| Compound | Space group | Theory | Result |
|---|---|---|---|
| tetragonal Au1 Nb1 Pd1 Zn1 | P4mm, No. 99 | DFT (r2SCAN) | 3d orbital population per Zn atom (occupied states) 10; zinc 3d band centre (filled states only, Fermi level at zero) -7.74 eV |
| rhombohedral Cr2 Ni1 O8 Sr1 | R3̄, No. 148 | r2SCAN+U | 3d orbital population per Ni atom (occupied states) 8.1; centroid of the occupied Ni 3d PDOS (E_VBM = 0) -2.35 eV; 3d orbital population per Cr atom (occupied states) 3.9; centroid of the occupied Cr 3d PDOS (E_VBM = 0) -4.00 eV; 2p orbital population per O atom (occupied states) 4.8; centroid of the occupied O 2p PDOS (E_VBM = 0) -2.55 eV |
| perovskite barium hafnium sulfide | - | DFT (r2SCAN) | 5p orbital population per Ba atom (occupied states) 6.0; centroid of the occupied Ba 5p PDOS (E_VBM = 0) -12.33 eV; 5d orbital population per Hf atom (occupied states) 2.6; 3p orbital population per S atom (occupied states) 4.9; centroid of the occupied S 3p PDOS (E_VBM = 0) -2.24 eV |
| rhombohedral La1 Mg2 Pd4 Zn1 | R3̄m, No. 166 | DFT (r2SCAN) | 5d orbital population per La atom (occupied states) 2.1; lanthanum 5d band centre (filled states only, Fermi level at zero) -2.00 eV; 4f orbital population per La atom (occupied states) 0.2; lanthanum 4f band centre (filled states only, Fermi level at zero) -1.93 eV; 4d orbital population per Pd atom (occupied states) 9.5; palladium 4d band centre (filled states only, Fermi level at zero) -3.17 eV |
| triclinic Au1 F6 Ge1 | P1̄, No. 2 | r2SCAN+rVV10 | 5d orbital population per Au atom (occupied states) 9.2; centroid of the occupied Au 5d PDOS (E_VBM = 0) -1.82 eV; 4s orbital population per Ge atom (occupied states) 0.5; centroid of the occupied Ge 4s PDOS (E_VBM = 0) -8.60 eV; 4p orbital population per Ge atom (occupied states) 0.7; centroid of the occupied Ge 4p PDOS (E_VBM = 0) -5.68 eV |
| rhombohedral Cr3 F12 Fr2 Li1 | R3̄m, No. 166 | r2SCAN+U | 3d orbital population per Cr atom (occupied states) 3.9; centroid of the occupied Cr 3d PDOS (E_VBM = 0) -2.24 eV; 2p orbital population per F atom (occupied states) 5.7; centroid of the occupied F 2p PDOS (E_VBM = 0) -3.68 eV |
| C16H19BrN2O | P-1 | r2SCAN+rVV10 | 2p orbital population per N atom (occupied states) 3.1; centroid of the occupied N 2p PDOS (E_VBM = 0) -5.27 eV; 4p orbital population per Br atom (occupied states) 5.0; centroid of the occupied Br 4p PDOS (E_VBM = 0) -3.30 eV |
| rhombohedral Ce3 Cs3 Pu1 Se8 | R3̄m, No. 166 | r2SCAN+rVV10 | 5p orbital population per Cs atom (occupied states) 6.0; cesium 5p band centre (filled states only, Fermi level at zero) -8.94 eV; 5d orbital population per Ce atom (occupied states) 1.8; 6d orbital population per Pu atom (occupied states) 2.1 |